Compound & Space group & System & Theory & Result \\
\hline
P63/mmc InGaO3(0001) on Fd-3m MgAl2O4(111) & - & - & r²SCAN+rVV10 with HSE06 band edges & band offset VBM(InGaO$_{3}$) − VBM(MgAl$_{2}$O$_{4}$) -1.68 eV; band offset CBM(InGaO$_{3}$) − CBM(MgAl$_{2}$O$_{4}$) -5.66 eV \\
GaNiMgSr & No. 160 & Ga$_{\mathrm{Ni}}^{0}$ defect, periodic cell with 32 atoms & MS0 & electronic density of states near the Fermi level (within about 0.4 eV) 0.604 states/eV per atom \\
Au$_{3}$CuPd$_{8}$ & No. 1 & - & DFT (r2SCAN) & magnetization M 0.12 μB/atom \\
Zr3TiN4 & R-3m & - & phonons alone in r²SCAN, at 300 K & electron mean free path λ at 300 K (r2SCAN, with any SOC correction) 4.0 nm; ρ$_{ph}$(300 K) 21.77 uOhm cm \\
BiSnPt$_{2}$Ba & No. 11 & - & r²SCAN+rVV10 & electric field gradient (EFG) V$_{zz}$ at barium nuclei -3.81 ×10²¹ V/m²; EFG asymmetry parameter η at the Ba site 0.76; Ba quadrupolar coupling constant C$_{Q}$ (absolute value) 21.7 MHz; frequency of the uppermost Ba NQR line 11.9 MHz; electric field gradient (EFG) V$_{zz}$ at tin nuclei -9.98 ×10²¹ V/m²; EFG asymmetry parameter η at the Sn site 0.30 \\
InNb$_{4}$Hf & No. 65 & - & DFT (r2SCAN) & CIELAB lightness L* 80; CIELAB red-green coordinate a* 0.00; b* 8; chroma C* 8 \\
Ga$_{2}$SiSe & No. 122 & - & AMSET without the carriers' screening of phonons (r²SCAN's bands fitted to HSE06's, with spin-orbit coupling) & relative contribution of polar optical phonons to hole scattering in the pure crystal at 600 K 88 %; p-type power factor anisotropy at 600 K (AMSET, best-axis peak over worst-axis value at the same doping) 1.0; peak thermoelectric power factor (PF) for holes along the most favorable axis calculated with AMSET at 600 K 47.8 μW/(cm K²); σ (p = 10¹⁹ cm⁻³, 600 K, AMSET) 53 S/cm; hole mobility at p = 10¹⁹ cm⁻³ and 600 K (AMSET) 33 cm²/Vs \\
Sc2Pd5Au5 & C2/m & - & DFT (r2SCAN) & cell volume per atom 16.5 Å3/atom \\